First-principles data

## Ba2Zn15In2 (R-3m)
r²SCAN results
In 5p orbital occupancy per atom: 3.3
barycentre of the filled part of the In 5p band referenced to the Fermi energy: -3.64 eV

## NaCl-type HoN, calculated at 600 K
r²SCAN results
50% quantile of the κ_L-weighted phonon frequency distribution: 116 cm⁻¹
90% quantile of the κ_L-weighted phonon frequency distribution: 346 cm⁻¹

## Pb2O3 (Cmcm)
r2SCAN+SOC results
remark: The undoped crystal's own electrons and holes change the coefficient by 10 μV/K or more up to 10¹⁸ per cm³ at 900 K, and the second set's often at heavier doping and lower temperature too. Those values hang on the gap, and on giving electrons and holes the same relaxation time. r2SCAN usually makes a gap too narrow. HSE06 gives these bands a gap of 1.86 eV
a-axis electrical conductivity per relaxation time σ/τ of the undoped material at 900 K: 0.0042 ×10¹⁸ per Ω m s
σ_b/τ (undoped, 900 K): 0.0046 ×10¹⁸ per Ω m s

## Tb2SnS5 (Pbam), electrons
HSE results
absolute Seebeck coefficient S(T = 300 K) at doping level N = 1e+18 cm⁻³: -328 uV/K
absolute Seebeck coefficient S(T = 300 K) at doping level N = 1e+19 cm⁻³: -149 uV/K
absolute Seebeck coefficient S(T = 300 K) at doping level N = 1e+20 cm⁻³: -53 uV/K

## Hf3B4 (Immm)
r²SCAN results
average volume per atom: 12 Å³/atom

## Zr2IrIn (P4/mmm)
r²SCAN results
unscreened Drude plasma energy: 3.55 eV
lowest principal unscreened plasma frequency: 2.29 eV
energy of the lowest plasmon mode: 13.70 eV
total solar absorptance of an opaque surface: 45 %
T_vis of a 10 nm film: 22 %
hyperbolic spectral bandwidth Δ(ħω): 0.00 eV

## Hg2SeTe (R3m), +4.5% equibiaxial strain in (11-20), other strain components zero
r²SCAN results
average nearest-neighbor distance: 2.806 Å
shortest Se–neighbor distance in the first coordination shell: 2.746 Å
longest Se bond length in the first coordination shell: 2.865 Å

## ZnNiVO4 (C2221)
r2SCAN+U results
average volume per atom: 10 Å³/atom

## TcSCl3 (P1)
r2SCAN+rVV10 results
atomisation energy per atom: 3.56 eV/atom
mass per unit volume: 3.15 g/cc

## SnCsSe3 (P-1), P substitutional on Se (PSe), lattice site 2i, frac. coords [0.19, 0.62, 0.61]
r2SCAN+rVV10 with HSE06 band edges results
(0/+) thermodynamic transition level above the valence band edge: 0.91 eV
(0/+) thermodynamic transition level below the conduction band edge: 0.98 eV
(−/0) thermodynamic transition level above the valence band edge: 1.39 eV
(−/0) thermodynamic transition level below the conduction band edge: 0.51 eV

## BaB2Se4 (Cccm)
r2SCAN+rVV10 results
barium electric field gradient (V_zz): 7.26 ×10²¹ V/m²
η_Q(Ba): 0.03
absolute value of the nuclear quadrupole coupling constant of barium: 41.5 MHz
highest nuclear quadrupole resonance frequency of barium: 20.7 MHz
boron electric field gradient (V_zz): -0.113 ×10²¹ V/m²
η_Q(B): 0.20

## (311)-oriented rocksalt SiC surface
r²SCAN results
E_surf: 1.0 J/m²
measured: SiC (phase not stated): mean surface energy = 2.8 J/m² (ceramic)